First-principles data

We ran r²SCAN on a neutral La vacancy in tetragonal LaOF (P4/nmm) (La-rich) and found that its defect formation energy (no ionic relaxation) is 15.86 eV and its change in total magnetic moment is 1 Bohr magnetons.
We ran r²SCAN on Nb₄Co₂In₅ (P2/m) and found that its 4d-projected local density of states at the Fermi level per eV per niobium atom is 0.58, its 3d-projected local density of states at the Fermi level per eV per cobalt atom is 0.36, its 5s-projected local density of states at the Fermi level per eV per indium atom is 0.014 and its 5p-projected local density of states at the Fermi level per eV per indium atom is 0.11.
We ran the study of adsorption in HSE06+D4 (starting from r2SCAN's structures) on the (100) surface of MgZnSi2As4 (I-4) and found that its adsorption energy ΔE_O calculated with HSE06+D4 is -2.09 eV, its adsorption energy ΔE_S calculated with HSE06+D4 is -2.22 eV and its difference in adsorption energies ΔE_ads(O) − ΔE_ads(S) from D4-corrected HSE06 is 0.135 eV.
When Tl₂TcClF₅ (I4mm) is calculated with r2SCAN shifted to the HSE06 gap, the n_∞ is 1.80, the high-frequency dielectric constant ε_∞ is 3.24, the refractive index at 589 nm is 1.83, the long-wavelength birefringence is 0.026, the Δn at 589 nm is 0.031 and the ν_d is 34.
We ran r²SCAN on RhAsS (Pca21) and found that its temperature derivative of the valence band maximum energy at 300 K without thermal expansion is 0.20 meV/K, its zero-point renormalization of the valence band maximum at fixed lattice parameters is 41 meV and its VBM renormalization at 300 K without thermal expansion is 78 meV.
We ran r2SCAN+U on Gd₄U₂O₁₁ (C2) and found that its net spin moment is 0.1 μB per atom.
When IrAg (Pmmn) is calculated with r²SCAN, the crystal density is 15.95 g/cm3, the energy above the lowest-energy combination of other phases is 41 meV/atom, the atomization energy per atom is 4.96 eV/atom and the Fermi-level density of states is 0.58 per eV per atom.
When AgCd₃Br₈ (C2/m) is calculated with HSE, the max. abs. magnetic moment per Ag atom (within atomic spheres) is 0.32 Bohr magnetons and the max. abs. magnetic moment per Br atom (within atomic spheres) is 0.15 Bohr magnetons.
When MnPd₂ (Pnma) (at 600 K) is calculated with r²SCAN (remark: metallic, and in good metals electrons carry most of the heat; the lattice part leaves out scattering by electrons, so may be too high), the intragranular κ_lat along the a axis (grain size 100 nm) is 2.1 W/(m K), the lattice thermal conductivity κ_L of an individual 100 nm crystallite along the b axis is 1.9 W/(m K) and the lattice thermal conductivity κ_L of an individual 100 nm crystallite along the c axis is 1.9 W/(m K).
When Ba₃Si₆O₁₂N₂ (P-3) is calculated with HSE, the calculated lowest direct bandgap is 6.61 eV and the calculated band gap including spin-orbit coupling is 6.35 eV. In experiments on it, the optical gap is 5.25 eV (powder, Tauc plot with exponent 1/2, diffuse reflectance).
When AuGaO2 (R-3m) is calculated with r²SCAN, the electric field gradient V_zz at Ga is 3.87 ×10²¹ V/m², the (V_xx − V_yy)/V_zz at the Ga site is 0.00, the Ga quadrupolar coupling magnitude is 16.0 MHz, the max. NQR freq. (Ga) is 8.01 MHz, the electric field gradient V_zz at O is 4.31 ×10²¹ V/m² and the (V_xx − V_yy)/V_zz at the O site is 0.00.
We ran r2SCAN with HSE06 band edges on substitutional Mg on the La site (Mg_{La}) in La₃YO₆ (Ia-3) and found that its zero-phonon line (ZPL) for electron capture at q = 0 is 3.44 eV, its reorganisation energy λ for electron capture by a centre of charge 0 is 1.30 eV, its average phonon energy for electron capture in charge state 0 is 52 meV, its Huang–Rhys factor (lower bound) for electron capture in the 0 charge state is 25.2, its classical barrier for electron capture by multiphonon emission at a center of charge 0 is 0.87 eV and its E_em (radiative e⁻ capture, initial charge 0) is 2.13 eV.
We ran r2SCAN+rVV10 on CdZn₂I₅ (C2/m) and found that its volume is 36 Å^3/atom.
When MgNi3C (Pm-3m) is calculated with BLYP, the volume is 12 Å^3/atom.
When Hf3Mo (Immm) is calculated with HSE, the min. optical phonon freq. at Γ (imag. as negative) is 63.85 1/cm.
We ran HSE on O vacancy in Mg3TeO6 (R-3) (site 18f at 0.03 0.2 0.4) (remark: further charges may be stable) and found that its (1+/2+) CTL above the VBM is 2.35 eV, its (1+/2+) CTL below the CBM is 2.75 eV, its (0/1+) CTL above the VBM is 2.51 eV and its donor ionization energy (0/1+) is 2.59 eV.
We ran r²SCAN on La2Pt4Sn3Ge (P-4m2) and found that its interband contribution to ε_2 at 3 eV is 8.9 and its interband contribution to ε_2 at 5 eV is 7.6.
When Sr₂AuGe (P2₁/m) is calculated with r²SCAN, the elastic stiffness constant C44 is 25.2 GPa, the elastic stiffness constant C55 is 18.3 GPa, the elastic stiffness constant C66 is 22.6 GPa, the elastic stiffness constant C15 is 0.9 GPa, the elastic stiffness constant C25 is 0.2 GPa and the elastic stiffness constant C35 is -1.7 GPa.
We ran TASK on Tl2ICl (Amm2) (+0.5% biaxial strain in the (001) plane) and found that its calculated electronic band gap is 3.3 eV.
When a neutral Cu-on-Ga antisite in LaCu2Ga3 (P6/mmm) (36-atom cell, from the pure elements) is calculated with GGA-PBEsol, the formation energy is 0.3 eV.
We ran r²SCAN on the (010) facet of Ti₆VRh₅ (Cmmm) (12.9 Å film) and found that its work function is 4.4 eV.
When MgCdSn₂Sb₄ (I-4) is calculated with B3PW91, the calculated lowest direct bandgap is 0.796 eV.
When RbMoO₃(IO₃) (rubidium molybdenyl iodate) (Pna2₁) is calculated with r²SCAN, the d_NN(Mo–O) is 1.72 Å, the d_NN(I–O) is 1.82 Å and the d_NN(Rb–O) is 2.92 Å.
When AlSn₂Ge₂TaO₁₂ (Cmm2) is calculated with r²SCAN, the bulk modulus B is 229 GPa.